According to r2SCAN+rVV10, trigonal TiAlNS2 (No. 156) has a cell volume of 1226 Å³, a number of atoms in the cell of 80 and a volume per atom of 15.33 Å³.
At the r2SCAN meta-GGA level, hexagonal SnPt2Y (No. 194) shows a unit-cell volume of 161.4 Å³ and a number of formula units Z of 2.
At the r2SCAN meta-GGA level, trigonal AlIn5P6 (No. 156) shows a volume of the conventional unit cell of 298.1 Å³ and a number of formula units Z of 1.
At the r2SCAN meta-GGA level, hexagonal Ga2Ir3Sr (No. 191) shows a cell volume V of 106.2 Å³, a number of formula units Z of 1 and a volume per atom of 17.70 Å³.